Simulation summary

[r²SCAN] strontium dysprosium manganese oxide (Sr₃DyMn₂O₈) in Amm2, orthorhombic (remark: 4f moments left out; the magnetic order is undecided): total magnetic moment = 7.0 μB per formula unit
[r²SCAN] molysite (FeCl₃) (remark: not the ground state): total magnetic moment = 5.0 μB per formula unit
[PBEsol] intermetallic FePdAgIn in F4̄3m, cubic (remark: another spin order may be lower): total magnetic moment = 3.11 μB per formula unit
[HSE06] RuDyAsO in P4/nmm, tetragonal (remark: another spin order may be lower): total magnetic moment = 5.00 μB per formula unit
[HSE06+D3] EuLiPSe₄ in Ama2, orthorhombic (remark: in its own antiferromagnetic order): total magnetic moment = 0.00 μB per formula unit
[LDA] CoNi2In3 in P4/mmm (remark: another spin order may be lower): total magnetic moment = 0.50 μB per formula unit
[LDA] AcNiGe3 in I4mm: total magnetic moment = 0.00 μB per formula unit
[LDA] vanadium tungsten niobium sulfide (VW₂NbS₈) in Pmm2, orthorhombic: total magnetic moment = 0.00 μB per formula unit
[r²SCAN] CuZnSe2 in R3m: total magnetic moment = 0.00 μB per formula unit
[r²SCAN] IrFeSc₄RbTe₂ in P4/mmm, tetragonal: total magnetic moment = 1.06 μB per formula unit
[HSE06@PBE] hafnium zirconium molybdenum oxide (HfZr₂MoO₈) in P4̄m2, tetragonal (remark: another spin order may be lower): total magnetic moment = 2.00 μB per formula unit
[r²SCAN] GaNbO2 in P21/m: total magnetic moment = 0.00 μB per formula unit
[HISS] Cu₃CrTeSe₃ in R3m, rhombohedral (remark: another spin order may be lower): total magnetic moment = 1.00 μB per formula unit
[r²SCAN] hR24-WB₃ in R3̄m, rhombohedral: total magnetic moment = 0.00 μB per formula unit
[PBEsol+SOC] gadolinium scandium silicide (GdScSi) in I4/mmm, tetragonal: total magnetic moment = 7.77 μB per formula unit
[r²SCAN] rubidium silver sulfide (RbAg₃S₂) in C2/m, monoclinic: total magnetic moment = 0.00 μB per formula unit
[r²SCAN] Hf₃B₃Sb₂ in P3̄m1, trigonal: total magnetic moment = 0.00 μB per formula unit
[r²SCAN] intermetallic Mn₃Rh₄Cu in Pmmm, orthorhombic: total magnetic moment = 0.00 μB per formula unit
[r²SCAN] Hf2PTe in P63/mmc: total magnetic moment = 0.00 μB per formula unit
[r²SCAN] LaIrP in I41md: total magnetic moment = 0.00 μB per formula unit
[r²SCAN] sodium bismuth tin sulfide (NaBiSnS₄) in P4₁22, tetragonal: total magnetic moment = 0.00 μB per formula unit
[r²SCAN+rVV10] RbNaSeO3 in P-3m1: total magnetic moment = 0.00 μB per formula unit
[rev-vdW-DF2] orthorhombic PdS₂: total magnetic moment = 0.00 μB per formula unit
[HSE06] ZnLaPO in R3̄m, rhombohedral: total magnetic moment = 0.00 μB per formula unit